Cu12Ga3Ge (space group P4/mmm) was studied in DFT (r2SCAN), where its energy above the hull (EAH) equals 20 meV atom⁻¹, its cohesive energy equals 3.76 eV atom⁻¹, its density of states at the Fermi level equals 0.29 per eV per atom, its γ_bare equals 11.0 mJ/(mol K²) and its crystallographic density Dx equals 8.89 g/cc.

BaAu2Zn3 (space group C2/m) was studied in DFT (r2SCAN), where its energy above the hull (EAH) equals 48 meV atom⁻¹, its cohesive energy equals 2.66 eV atom⁻¹, its density of states at the Fermi level equals 0.33 per eV per atom, its γ_bare equals 4.62 mJ/(mol K²), its crystallographic density Dx equals 9.25 g/cc and its formation enthalpy with spin-orbit coupling equals -0.457 eV atom⁻¹.

Sr3Rh (space group Cmcm) was studied in r²SCAN+rVV10, where its energy above the hull (EAH) equals 11 meV atom⁻¹, its cohesive energy equals 3.06 eV atom⁻¹, its density of states at the Fermi level equals 0.63 per eV per atom, its γ_bare equals 5.96 mJ/(mol K²) and its crystallographic density Dx equals 4.15 g/cc.

Ba3Pt2Sb4 (space group C2/m) was studied in r²SCAN+rVV10, where its energy above the hull (EAH) equals 61 meV atom⁻¹, its cohesive energy equals 4.34 eV atom⁻¹, its density of states at the Fermi level equals 0.35 per eV per atom, its γ_bare equals 7.47 mJ/(mol K²), its crystallographic density Dx equals 7.93 g/cc and its formation enthalpy with spin-orbit coupling equals -0.978 eV atom⁻¹.

Within DFT (r2SCAN), MgPdAu (space group P63/mmc) is found to have an energy above the hull (EAH) of 49 meV atom⁻¹, a cohesive energy of 3.63 eV atom⁻¹, a density of states at the Fermi level of 0.29 per eV per atom, a γ_bare of 2.07 mJ/(mol K²), a crystallographic density Dx of 11.05 g/cc and a formation enthalpy with spin-orbit coupling of -0.552 eV atom⁻¹.

Within DFT (r2SCAN), Ti2NiPdCu2Ga2 (space group P-4m2) is found to have an energy above the hull (EAH) of 16 meV atom⁻¹, a cohesive energy of 4.40 eV atom⁻¹, a density of states at the Fermi level of 0.40 per eV per atom, a γ_bare of 7.52 mJ/(mol K²) and a crystallographic density Dx of 8.13 g/cc.

La2Ni2Zn (space group P4/mbm) was studied in DFT (r2SCAN), where its energy above the hull (EAH) equals 25 meV atom⁻¹, its cohesive energy equals 4.02 eV atom⁻¹, its density of states at the Fermi level equals 0.63 per eV per atom, its γ_bare equals 7.40 mJ/(mol K²) and its crystallographic density Dx equals 7.24 g/cc.

Within DFT (r2SCAN), Sc2MoC2 (space group C2/c) is found to have an energy above the hull (EAH) of 0.0 meV atom⁻¹, a cohesive energy of 6.35 eV atom⁻¹, a density of states at the Fermi level of 0.48 per eV per atom, a γ_bare of 5.65 mJ/(mol K²) and a crystallographic density Dx of 4.96 g/cc.

La3CoSn (space group Pm-3m) was studied in DFT (r2SCAN), where its energy above the hull (EAH) equals 30 meV atom⁻¹, its cohesive energy equals 4.42 eV atom⁻¹, its density of states at the Fermi level equals 0.66 per eV per atom, its γ_bare equals 7.80 mJ/(mol K²), its crystallographic density Dx equals 6.69 g/cc and its formation enthalpy with spin-orbit coupling equals -0.460 eV atom⁻¹.

MgAg2Zn4 (space group Cm) was studied in DFT (r2SCAN), where its energy above the hull (EAH) equals 64 meV atom⁻¹, its cohesive energy equals 1.95 eV atom⁻¹, its density of states at the Fermi level equals 0.23 per eV per atom, its γ_bare equals 3.85 mJ/(mol K²) and its crystallographic density Dx equals 7.45 g/cc.

Within DFT (r2SCAN), Sc4CuAg (space group F-43m) is found to have an energy above the hull (EAH) of 0.0 meV atom⁻¹, a cohesive energy of 4.01 eV atom⁻¹, a density of states at the Fermi level of 1.03 per eV per atom, a γ_bare of 14.64 mJ/(mol K²) and a crystallographic density Dx of 4.74 g/cc.

RhSbTe (space group P21/c) was studied in DFT (r2SCAN), where its energy above the hull (EAH) equals 0.0 meV atom⁻¹, its cohesive energy equals 3.98 eV atom⁻¹, its density of states at the Fermi level equals 0.11 per eV per atom, its γ_bare equals 0.75 mJ/(mol K²), its crystallographic density Dx equals 8.42 g/cc and its formation enthalpy with spin-orbit coupling equals -0.550 eV atom⁻¹. Measurements on RhSbTe (pyrite type) find a density of 8.96 g/cm³ (298 K, X-ray density).

Within DFT (r2SCAN), BaFe2Ga3 (space group Cmcm) is found to have an energy above the hull (EAH) of 111 meV atom⁻¹, a cohesive energy of 3.57 eV atom⁻¹, a density of states at the Fermi level of 0.55 per eV per atom, a γ_bare of 7.74 mJ/(mol K²) and a crystallographic density Dx of 6.65 g/cc.

Ca3Mn2Cu2P4 (space group P-3m1) was studied in DFT (r2SCAN), where its energy above the hull (EAH) equals 0.0 meV atom⁻¹, its cohesive energy equals 4.09 eV atom⁻¹, its density of states at the Fermi level equals 0.03 per eV per atom, its γ_bare equals 0.8 mJ/(mol K²) and its crystallographic density Dx equals 3.87 g/cc.

Ba2Al3 (space group C2/c) was studied in DFT (r2SCAN), where its energy above the hull (EAH) equals 63 meV atom⁻¹, its cohesive energy equals 3.21 eV atom⁻¹, its density of states at the Fermi level equals 0.46 per eV per atom, its γ_bare equals 5.45 mJ/(mol K²) and its crystallographic density Dx equals 3.77 g/cc.

Within DFT (r2SCAN), Zr3Co8Ga (space group R3m) is found to have an energy above the hull (EAH) of 64 meV atom⁻¹, a cohesive energy of 5.03 eV atom⁻¹, a density of states at the Fermi level of 0.98 per eV per atom, a γ_bare of 27.6 mJ/(mol K²) and a crystallographic density Dx of 8.35 g/cc.

Ti5Sn3Se (space group P63/mcm) was studied in DFT (r2SCAN), where its energy above the hull (EAH) equals 3 meV atom⁻¹, its cohesive energy equals 4.56 eV atom⁻¹, its density of states at the Fermi level equals 0.55 per eV per atom, its γ_bare equals 11.79 mJ/(mol K²), its crystallographic density Dx equals 6.77 g/cc and its formation enthalpy with spin-orbit coupling equals -0.589 eV atom⁻¹.

Within DFT (r2SCAN), LaPd4In8 (space group I4/mmm) is found to have an energy above the hull (EAH) of 64 meV atom⁻¹, a cohesive energy of 3.58 eV atom⁻¹, a density of states at the Fermi level of 0.32 per eV per atom, a γ_bare of 9.9 mJ/(mol K²) and a crystallographic density Dx of 9.15 g/cc.

Within DFT (r2SCAN), Ni8ZnGe2 (space group C2/m) is found to have an energy above the hull (EAH) of 80 meV atom⁻¹, a cohesive energy of 4.37 eV atom⁻¹, a density of states at the Fermi level of 0.67 per eV per atom, a γ_bare of 17.4 mJ/(mol K²) and a crystallographic density Dx of 9.13 g/cc.

Sc4Rh3Ge (space group Pmmm) was studied in DFT (r2SCAN), where its energy above the hull (EAH) equals 83 meV atom⁻¹, its cohesive energy equals 5.50 eV atom⁻¹, its density of states at the Fermi level equals 0.39 per eV per atom, its γ_bare equals 7.36 mJ/(mol K²) and its crystallographic density Dx equals 6.82 g/cc.

Within DFT (r2SCAN), Mn2NiAl (space group F-43m) is found to have an energy above the hull (EAH) of 32 meV atom⁻¹, a cohesive energy of 3.99 eV atom⁻¹, a density of states at the Fermi level of 0.49 per eV per atom, a γ_bare of 4.64 mJ/(mol K²) and a crystallographic density Dx of 6.31 g/cc.

ordered TiTa0.5Nb1.5 (space group P-1) was studied in DFT (r2SCAN), where its energy above the hull (EAH) equals 39 meV atom⁻¹, its cohesive energy equals 6.07 eV atom⁻¹, its density of states at the Fermi level equals 1.42 per eV per atom, its γ_bare equals 10.08 mJ/(mol K²), its crystallographic density Dx equals 8.69 g/cc and its formation enthalpy with spin-orbit coupling equals 0.033 eV atom⁻¹.

Within DFT (r2SCAN), Ti5Mo (space group P4/mmm) is found to have an energy above the hull (EAH) of 80 meV atom⁻¹, a cohesive energy of 4.81 eV atom⁻¹, a density of states at the Fermi level of 1.51 per eV per atom, a γ_bare of 21.42 mJ/(mol K²) and a crystallographic density Dx of 5.44 g/cc.

Mg2HfZn9 (space group R-3m) was studied in DFT (r2SCAN), where its energy above the hull (EAH) equals 55 meV atom⁻¹, its cohesive energy equals 2.04 eV atom⁻¹, its density of states at the Fermi level equals 0.35 per eV per atom, its γ_bare equals 9.7 mJ/(mol K²), its crystallographic density Dx equals 7.25 g/cc and its formation enthalpy with spin-orbit coupling equals -0.122 eV atom⁻¹.